DFT results

Task: estimate the r2SCAN+U result for RbAgNi2F6 (Fm-3m).
Answer: unit-cell volume (40 atoms) 518.8 Å³

Q: What does Stillinger-Weber (force field) give for Zn3Se2Te (I-4m2)?
A: The volume of the conventional unit cell (12 atoms) is 296.7 Å³ and the volume per atom is 24.73 Å³.

Q: What does LAK give for purple plague (AuAl2) (Fm-3m)?
A: The volume of the unit cell is 220.1 Å³ and the number of atoms in the cell is 12.

Q: What does PBE give for Y2MgCrO6 (P21/c)?
A: The unit cell volume is 223.8 Å³ and the number of formula units Z is 2.

Q: What does r²SCAN give for rock-salt zirconium nitride?
A: The unit cell volume (8 atoms) is 96.44 Å³.

Task: estimate the r2SCAN+rVV10 result for NaScGeO4 (I-4).
Answer: volume of the conventional unit cell 221.6 Å³ and number of atoms in the cell 14

Task: estimate the CHGNet 0.3.0+D3(BJ) (machine-learned potential) result for cadmium chloride (CdCl2) (R-3m).
Answer: cell volume V (hexagonal axes, Z = 3) 232.9 Å³ and volume per atom 25.88 Å³

Task: estimate the revTPSS result for Sr3AsSb (Pm-3m).
Answer: unit cell volume (5 atoms) 197.7 Å³

Q: What does r²SCAN give for B4Al2N5P (P3m1)?
A: The volume of the conventional unit cell (12 atoms) is 103.1 Å³.

Q: What does PBEsol give for RbHg4P2Bi (R-3m)?
A: The unit-cell volume (hexagonal axes) is 670.9 Å³ and the number of atoms in the cell is 24.

Q: What does optB86b-vdW give for AgZn2AlSe4 (I-42m)?
A: The unit cell volume (Z = 2) is 382.1 Å³.

Task: estimate the r2SCAN+rVV10 result for Zr3Ti2ZnSb3 (P63/mcm).
Answer: unit cell volume 352.1 Å³ and number of atoms in the cell 18